First-principles data

Al4CaO7 (C2/c), mobile holes (h⁺)
functional: HSE06 + spin-orbit coupling
Seebeck coefficient (1e+18 cm⁻³ doping, 300 K): 672 uV/K
Seebeck coefficient (1e+19 cm⁻³ doping, 300 K): 474 uV/K
Seebeck coefficient (1e+20 cm⁻³ doping, 300 K): 276 uV/K
Seebeck coefficient (1e+21 cm⁻³ doping, 300 K): 75 uV/K

La2O7Zr2 (Fd-3m), mobile holes (h⁺)
functional: r2SCAN + spin-orbit coupling
Seebeck coefficient (1e+18 cm⁻³ doping, 300 K): 706 uV/K
Seebeck coefficient (1e+19 cm⁻³ doping, 300 K): 509 uV/K
Seebeck coefficient (1e+20 cm⁻³ doping, 300 K): 318 uV/K
Seebeck coefficient (1e+21 cm⁻³ doping, 300 K): 148 uV/K

BiO8P2Y (I-4m2), mobile holes (h⁺)
functional: r2SCAN + spin-orbit coupling
Seebeck coefficient (1e+18 cm⁻³ doping, 300 K): 603 uV/K
Seebeck coefficient (1e+19 cm⁻³ doping, 300 K): 406 uV/K
Seebeck coefficient (1e+20 cm⁻³ doping, 300 K): 216 uV/K
Seebeck coefficient (1e+21 cm⁻³ doping, 300 K): 60 uV/K

BeGe2N4Zn (I-4), n-type carriers
functional: r2SCAN + spin-orbit coupling
Seebeck coefficient (1e+18 cm⁻³ doping, 300 K): -322 uV/K
Seebeck coefficient (1e+19 cm⁻³ doping, 300 K): -143 uV/K
Seebeck coefficient (1e+20 cm⁻³ doping, 300 K): -39 uV/K

CuMgP2Y (P3m1), mobile holes (h⁺)
functional: r2SCAN + spin-orbit coupling
remark: The undoped crystal's own electrons and holes change the coefficient by 10 μV/K or more up to 10¹⁹ per cm³ at 600 K and up to 10¹⁹ at 900 K, and the second set's often at heavier doping and lower temperature too. Those values hang on the gap, and on giving electrons and holes the same relaxation time. r2SCAN usually makes a gap too narrow. HSE06 gives these bands a gap of 0.77 eV
Seebeck coefficient (1e+18 cm⁻³ doping, 300 K): 440 uV/K
Seebeck coefficient (1e+19 cm⁻³ doping, 300 K): 247 uV/K
Seebeck coefficient (1e+20 cm⁻³ doping, 300 K): 88 uV/K
Seebeck coefficient (1e+21 cm⁻³ doping, 300 K): 27 uV/K

F2H5InN2 (P21/c), n-type carriers
functional: HSE06 + spin-orbit coupling
Seebeck coefficient (1e+18 cm⁻³ doping, 300 K): -391 uV/K
Seebeck coefficient (1e+19 cm⁻³ doping, 300 K): -201 uV/K
Seebeck coefficient (1e+20 cm⁻³ doping, 300 K): -62 uV/K

Rb2SnI6 (Fm-3m), holes
functional: r2SCAN + spin-orbit coupling
remark: The undoped crystal's own electrons and holes change the coefficient by 10 μV/K or more up to 10¹⁹ per cm³ at 300 K, up to 10²⁰ at 600 K and up to 10²⁰ at 900 K, and the second set's often at heavier doping and lower temperature too. Those values, of which some even have their sign reversed, hang on the gap, and on giving electrons and holes the same relaxation time. r2SCAN usually makes a gap too narrow. HSE06 gives these bands a gap of 0.56 eV
Seebeck coefficient (1e+18 cm⁻³ doping, 300 K): 50 uV/K
Seebeck coefficient (1e+19 cm⁻³ doping, 300 K): 317 uV/K
Seebeck coefficient (1e+20 cm⁻³ doping, 300 K): 159 uV/K
Seebeck coefficient (1e+21 cm⁻³ doping, 300 K): 65 uV/K

SSe2Zn3 (Cc), mobile holes (h⁺)
functional: r2SCAN + spin-orbit coupling
Seebeck coefficient (1e+18 cm⁻³ doping, 300 K): 510 uV/K
Seebeck coefficient (1e+19 cm⁻³ doping, 300 K): 317 uV/K
Seebeck coefficient (1e+20 cm⁻³ doping, 300 K): 147 uV/K
Seebeck coefficient (1e+21 cm⁻³ doping, 300 K): 55 uV/K

Ag2O2Pb (C2/c), n-type carriers
functional: HSE06 + spin-orbit coupling
Seebeck coefficient (1e+18 cm⁻³ doping, 300 K): -419 uV/K
Seebeck coefficient (1e+19 cm⁻³ doping, 300 K): -228 uV/K
Seebeck coefficient (1e+20 cm⁻³ doping, 300 K): -79 uV/K
Seebeck coefficient (1e+21 cm⁻³ doping, 300 K): -28 uV/K

Ag3Cu3P2S8 (P1), mobile holes (h⁺)
functional: r2SCAN + spin-orbit coupling
Seebeck coefficient (1e+18 cm⁻³ doping, 300 K): 489 uV/K
Seebeck coefficient (1e+19 cm⁻³ doping, 300 K): 295 uV/K
Seebeck coefficient (1e+20 cm⁻³ doping, 300 K): 132 uV/K
Seebeck coefficient (1e+21 cm⁻³ doping, 300 K): 58 uV/K

AgErGe (P-62m), mobile holes (h⁺)
functional: r2SCAN + spin-orbit coupling
remark: The undoped crystal's own electrons and holes change the coefficient by 10 μV/K or more up to 10²⁰ per cm³ at 300 K, up to 10²¹ at 600 K and up to 10²¹ at 900 K, and the second set's often at heavier doping and lower temperature too. Those values, of which some even have their sign reversed, hang on the overlap, and on giving electrons and holes the same relaxation time. r2SCAN can close a real gap. In the DFT code and without spin-orbit coupling, HSE06 gives these bands no gap
Seebeck coefficient (1e+18 cm⁻³ doping, 300 K): -17 uV/K
Seebeck coefficient (1e+19 cm⁻³ doping, 300 K): -17 uV/K
Seebeck coefficient (1e+20 cm⁻³ doping, 300 K): -14 uV/K
Seebeck coefficient (1e+21 cm⁻³ doping, 300 K): 30 uV/K

LiNbO3-type MgO3Sn, n-type carriers
functional: r2SCAN + spin-orbit coupling
Seebeck coefficient (1e+18 cm⁻³ doping, 300 K): -349 uV/K
Seebeck coefficient (1e+19 cm⁻³ doping, 300 K): -165 uV/K
Seebeck coefficient (1e+20 cm⁻³ doping, 300 K): -47 uV/K

BaGa4O7 (Pmn21), n-type carriers
functional: r2SCAN + spin-orbit coupling
Seebeck coefficient (1e+18 cm⁻³ doping, 300 K): -362 uV/K
Seebeck coefficient (1e+19 cm⁻³ doping, 300 K): -176 uV/K
Seebeck coefficient (1e+20 cm⁻³ doping, 300 K): -51 uV/K

RbLu(SO4)2 (P2/c), electrons
functional: HSE06 + spin-orbit coupling
Seebeck coefficient (1e+18 cm⁻³ doping, 300 K): -402 uV/K
Seebeck coefficient (1e+19 cm⁻³ doping, 300 K): -215 uV/K

AgBaF6Rh (P312), n-type carriers
functional: HSE06 + spin-orbit coupling
Seebeck coefficient (1e+18 cm⁻³ doping, 300 K): -739 uV/K
Seebeck coefficient (1e+19 cm⁻³ doping, 300 K): -541 uV/K
Seebeck coefficient (1e+20 cm⁻³ doping, 300 K): -346 uV/K
Seebeck coefficient (1e+21 cm⁻³ doping, 300 K): -168 uV/K

TlCuPS3 (P21/c), holes
functional: r2SCAN + spin-orbit coupling
remark: The holes are so heavy that they may hop rather than move in bands, which the calculation assumes
Seebeck coefficient (1e+18 cm⁻³ doping, 300 K): 723 uV/K
Seebeck coefficient (1e+19 cm⁻³ doping, 300 K): 525 uV/K
Seebeck coefficient (1e+20 cm⁻³ doping, 300 K): 327 uV/K
Seebeck coefficient (1e+21 cm⁻³ doping, 300 K): 129 uV/K